Formula	Symmetry	System	Functional	Remark	Result	observed
AgZn5	Amm2	-	DFT (r2SCAN)	-	real part of the dielectric function at 633 nm -14; ε_2 at 633 nm 39	-
Sc2TiMnSi2(001) surface	P-4m2	7.0 Å thick film	DFT-PBEsol	-	workfunction 2.83 eV	-
TiV2Ir	F-43m	-	DFT (r2SCAN)	-	lightness in the CIE L*a*b* color space 81; redness (a*) 2; color parameter b* -1; C* (CIELAB color) 2	-
AlN (aluminium nitride)	-	calcium–vacancy defect pair (Ca_Al–V_N)	hybrid DFT (HSE06)	shallow levels aren't counted	highest charge state in which the defect is stable 2 e; lowest stable charge state q_min -2 e	-
MgB2C2	Cmce	lithium at the magnesium position, on the 8f position with (x, y, z) = (0, 0.22, 0.49)	hybrid DFT (HSE06)	-	acceptor ionization energy (0/-) 0.06 eV; (0/-) charge transition level below the CBM 1.83 eV	-
CaPtZn	Pnma	-	DFT (r2SCAN)	-	spectral width of the hyperbolic regime 0.00 eV; mean imaginary part of the interband dielectric function from 800 to 2500 nm 27	-
Cs2ThPu3O12	R-3	-	r²SCAN+U	-	formation energy per atom -2.78 eV per atom	-
Rb2AgCrCl6	Fm-3m	-	DFT-PBEsol	-	largest on-site spin moment 2.764 Bohr magnetons	-
AgCuF3	P2_1/c	-	DFT (r2SCAN)	-	net spin moment 0.00 μB per atom	-
MgCdZn2O4	I-42m	-	hybrid DFT (HSE06)	-	optical dielectric constant 3.67; index of refraction 1.92; optical anisotropy Δn 0.007; sub-bandgap reflectance 0.099; electronic dipole polarizability 11.5 Å³ per formula unit	-
PdHF6	C2/m	-1.5% biaxial strain in the (001) plane	PBEsol+DMFT	-	largest long-lived d-shell local moment in the paramagnetic state 0.580 Bohr magnetons; largest unscreened (instantaneous) d-shell local moment 1.327 Bohr magnetons	-
GeI2 (germanium(II) iodide)	P6_3mc	freestanding sheet, layer count 1	rVV10	-	cleavage energy 0.28 J/m^2	-
K5SrTaP4	Cc	-	r²SCAN+rVV10	-	potassium 3p occupation number per atom 6.0; VBM-referenced center of mass of the occupied K 3p partial DOS -14.19 eV; tantalum 5d occupation number per atom 3.9; phosphorus 3p occupation number per atom 4.5; VBM-referenced center of mass of the occupied P 3p partial DOS -1.12 eV	-
HgMnTc2O8	P-3m1	-	r²SCAN+U+rVV10 shifted to the HSE06 gap	-	refractive index for 589 nm light polarised normal to the c axis 3.22; n_c(589 nm) 3.02	-
monoclinic Cu2SiS3	-	temp. 300 K	DFT (r2SCAN)	-	a-axis lattice thermal conductivity 4.8 W/(m K); κ_ph ∥ b 4.2 W/(m K); lattice thermal conductivity along the c axis 4.7 W/(m K)	thermal conductivity 1.2 W/(m K) (low-temperature allotrope, polycrystal, 298 K)
hexagonal WB2 (0001) on 1T-PtTe2 (0001)	-	-	r²SCAN+rVV10	-	ideal work of separation 2.22 J/m^2; shortest nearest-neighbour distance across the interface 2.67 Å; contact potential 0.42 eV	-
PrBe13	Fm-3c	-	DFT (r2SCAN)	-	zz component of the Pr electric-field-gradient tensor in its principal axis system 0.00 ×10²¹ V/m²	-
Cu2InSeS2	Cc	-	DFT (r2SCAN)	-	band center ε_4p − E_F of occupied Se states -3.21 eV; sulfur 3p occupation number per atom 4.8; band center ε_3p − E_F of occupied S states -3.64 eV	-
CuAlxSc1−xO2 (x = 0.1)	R-3m	configurationally random alloy	DFT (r2SCAN)	-	formation energy per atom -2.55 eV per atom	-
Gd3AlO6	Cmc2_1	-	DFT (r2SCAN)	-	mean vibrational wavenumber of the Gd sublattice 141 1/cm; mean vibrational wavenumber of the Al sublattice 474 1/cm; mean vibrational wavenumber of the O sublattice 420 1/cm	-
V2B3	Cmcm	-	DFT (r2SCAN)	-	g(E_F) 0.39 per eV per atom	-
Mo5As4	I4/m	-	DFT (r2SCAN)	-	bulk elastic modulus 162 GPa	-
CsKAgP	P2_1/m	-	r²SCAN+rVV10	-	formation energy per atom -0.43 eV per atom	-
melilite-type Ba2MgGe2O7	-	temp. 300 K	DFT (r2SCAN)	-	a-axis lattice thermal conductivity 2.8 W/(m K); κ_ph ∥ b 2.8 W/(m K); lattice thermal conductivity along the c axis 2.2 W/(m K)	-